HSE06 hybrid DFT predicts that Li6Tc3N6HF2 (P63/mcm) has a calculated electronic band gap of 1.08 eV.

DFT-LDA gives Pt3 Ru1 (No. 47) a mean atomic volume of 14.3 Å^3/atom.

HSE06 hybrid DFT gives Ca1 Mo2 O4 (No. 227) a calculated electronic band gap of 2.93 eV.

r2SCAN meta-GGA predicts that Nb1 Rh2 (No. 65) has a Nb–Rh nearest-neighbor distance of 2.66 angstrom.

r2SCAN+SOC predicts that ordered YTe₀.₅Se₀.₅ (No. 160) (-1.5% axial strain in the [112̄0] direction) has a D(E) averaged from about 0.2 eV below to about 0.2 eV above EF of 0.181 states/eV per atom.

r2SCAN meta-GGA gives rock-salt cadmium oxide (absolute temperature 300 K) a cubic force at classical thermal amplitudes (% of harmonic) of 22, a percentage contribution of four-phonon processes to the scattering of heat-carrying phonons of 21 and an off-diagonal contribution to lattice thermal conductivity in percent of 2.

r2SCAN+rVV10 predicts that C5H9N2NaO6 (P-1) has an EFG Vzz (Na) of 0.92 ×10²¹ V/m², a η of the EFG at Na of 0.58, an unsigned quadrupole coupling constant (QCC) of Na of 2.31 MHz and a highest Na NQR frequency of 1.22 MHz.

HSE06@PBE predicts that Ga7AlN8 (Cm) (at 6 GPa) has a calculated direct band gap of 3.646 eV.

r2SCAN+rVV10 predicts that P6₃/mmc BN(0001) with a P3₁21 GaPO₄(0001) overlayer has a work of separation of 0.406 J/m^2, a shortest interatomic distance across the interface of 1.74 angstrom and an interfacial dipole shift of 2.22 eV.

HISS predicts that ordered Hf₀.₅Zr₀.₅Au (No. 47) has a lowest ω_opt(Γ) (< 0 if imaginary) of 67.04 cm-1.

r2SCAN meta-GGA predicts that Li4BaCu3F12 (Im-3) has a bulk modulus of 70 GPa.

r2SCAN meta-GGA gives Na1 O5 S3 U3 (No. 189) a mean atomic volume of 17.6 Å^3/atom.

the Boltzmann equation for a metal (r2SCAN, scaled by Ziman's formula, with PBEsol's spin-orbit correction) gives Pt2 Te3 (No. 166) a r2SCAN Ziman electron-phonon resistivity at 77 K, SOC-corrected where applicable of 6.43 μΩ·cm.

r2SCAN+SOC gives Al2 N2 O3 Si1 Sr1 (No. 19) a spin-splitting energy ΔE (VB) of 0.00 meV and an energy separation of the spin-split conduction bands of 0.00 meV.

r2SCAN meta-GGA gives Ti12AuGa3 (Pmmm) a Ga 4p PDOS per atom integrated over occupied states of 2.8 and a mean energy of the filled gallium 4p states measured from the Fermi level of -2.52 eV.

r2SCAN+U gives Li3MnV4O12 (P1) a calculated minimum direct band gap of 0.39 eV.

rMS-RPBEl predicts that Pb1 Ti3 (No. 223) has a magnetic moment per atom of 0.47 μB per atom.

r2SCAN meta-GGA gives N2 O1 Zr2 (No. 12) ((100) in-plane biaxial strain of +3%, no out-of-plane cell relaxation) a mean in-plane stress σ∥ (positive = tensile) of 13.76 GPa.

r2SCAN meta-GGA gives La1 Pd2 Sb1 (No. 166) a bare Drude plasma energy of 4.49 eV, a lowest unscreened intraband plasma energy over electric-field directions of 3.35 eV, a position of the lowest plasmon resonance of 12.06 eV, a −ε′/ε″ (633 nm) of 0.28, a solar absorptance αs (opaque) of 48 % and a light transmittance τv of a 10 nm layer of 50 %.

r2SCAN meta-GGA predicts that B4 Rh3 Sc1 (No. 176) has a CIELAB lightness L* of 78, an a* value of 3, a CIELAB b* of 2 and a chroma in the CIE L*a*b* colour space of 4.

r2SCAN meta-GGA predicts that Nb1 Ni2 Si1 (No. 166) has a max. atomic moment of 0.45 μB, a volume magnetization μ0M of 0.30 T, an absolute DOS spin polarization at EF of 26 % and a ferromagnetic stabilization energy relative to the lowest competing magnetic order of 7 meV per magnetic atom.

r2SCAN meta-GGA gives B4 La2 O9 (No. 2) an energy above the hull (EAH) of 5 meV per atom, a cohesive energy of the solid of 6.98 eV per atom and a calculated density of 4.98 g cm⁻³.

HSE06 hybrid DFT gives Au2 Pt1 Ti1 (No. 63) (remark: doubtful: it includes the strain energy of another functional's geometry) an enthalpy of formation of -0.46 eV per atom.

r2SCAN+rVV10 gives Hg3 K2 Te2 (No. 12) an energy above the hull (EAH) of 45 meV per atom, a cohesive energy of the solid of 1.88 eV per atom, a calculated density of 7.09 g cm⁻³ and a formation energy E_f calculated with spin–orbit coupling (SOC) of -0.585 eV per atom.

r2SCAN+U gives PuO(OH) (P21/m) an unsigned on-site spin magnetic moment (Pu, w/ SOC) of 4.23 μB.

r2SCAN meta-GGA predicts that Au4 Sn1 Zn4 (No. 87) has a Sn 5p PDOS per atom integrated over occupied states of 3.1 and a mean energy of the filled tin 5p states measured from the Fermi level of -3.48 eV.

r2SCAN+U gives As2 Ba1 Cr1 O8 (No. 12) (absolute temperature 300 K) a heat-carrier mean free path (median) of 3.6 nm, a thermal-conductivity-weighted median phonon group velocity of 2.5 km/s and a median phonon lifetime (heat-carrying modes) of 1.5 ps.

r2SCAN meta-GGA predicts that Ir1 Nb1 Ni1 Rh1 (No. 47) has an enthalpy of formation of -0.50 eV per atom.

r2SCAN meta-GGA gives F5 Sr2 (110) (No. 72) a surface energy γ of 0.57 J/m^2.

vdW-DF-cx gives Ge1 H1 Y1 (No. 63) an enthalpy of formation of -0.82 eV per atom.

DFT-LDA gives Ba1 Na1 O6 Zr2 (No. 123) (keeping the NaBaNb₂O₆ lattice) a D(E) averaged from about 0.2 eV below to about 0.2 eV above EF of 0.711 states/eV per atom.

MGGAC gives Hf1 S1 Te7 Zr3 (No. 156) (under 1.5 GPa) a D(E) averaged from about 0.4 eV below to about 0.4 eV above EF of 0.213 states/eV per atom.